Simulation summary

## SrMoO<sub>4</sub> (strontium molybdate) (R-3m, No. 166)
N12 results
unit cell volume (hexagonal axes, Z = 3): 214.2 Å³

## C<sub>2</sub>As<sub>2</sub>F<sub>12</sub>N<sub>2</sub>Te<sub>4</sub> (P2<sub>1</sub>/c, No. 14)
HSE06+D3(BJ) results
cell volume V: 812.0 Å³
number of formula units Z: 2

## Ti<sub>5</sub>Sn<sub>3</sub>O (P6<sub>3</sub>/mcm, No. 193)
r²SCAN results
unit-cell volume: 299.7 Å³
number of atoms in the cell: 18

## CaMnSO<sub>2</sub> (P4/mmm, No. 123)
PET-OMat-S (machine-learned potential) results
cell volume V: 73.16 Å³
number of formula units Z: 1
volume per atom: 14.63 Å³

## KBiS2 (R-3m)
r2SCAN+rVV10 results
volume of the conventional unit cell (hexagonal axes, Z = 3): 321.5 Å³

## VRuSi (F-43m, No. 216)
GGA-PBEsol results
unit-cell volume (12 atoms): 181.2 Å³
volume per atom: 15.10 Å³

## Zr<sub>3</sub>Nb<sub>2</sub>Sn<sub>3</sub> (P6<sub>3</sub>/mcm, No. 193)
r²SCAN results
unit cell volume: 341.6 Å³
number of atoms in the cell: 16

## SrV2O6 (C2/m)
PET-MAD-S 1.6 (machine-learned potential) results
volume of the unit cell (Z = 2): 235.6 Å³

## epsilon-Au<sub>3</sub>In
SOGGA results
cell volume: 141.0 Å³
number of formula units Z: 2

## Ca<sub>3</sub>La<sub>2</sub>N<sub>4</sub> (C2/m, No. 12)
r²SCAN results
cell volume: 344.2 Å³
number of atoms in the cell: 18

## TiRh<sub>2</sub> (P2/m, No. 10)
r²SCAN results
unit cell volume: 85.37 Å³
number of formula units Z: 2

## Mg2ZnSn3O6 (Cm)
r²SCAN results
cell volume V (24 atoms): 397.1 Å³